At the hybrid DFT (HSE06) level, Ba2Cu2O3 (C2/m) shows a unit cell volume (Z = 2) of 298.5 Å³.
At the PBE+U level, CsMnMo2O8 (P-1) shows a unit-cell volume (Z = 1) of 241.4 Å³.
According to SevenNet-0+D3(BJ) (machine-learned potential), K8Sn3SiO12 (Pm) has a unit cell volume of 402.5 Å³ and a number of formula units Z of 1.
According to DFT-PBEsol, TiNb4Mo5 (P4/mmm) has a volume of the conventional unit cell of 160.7 Å³ and a number of atoms in the cell of 10.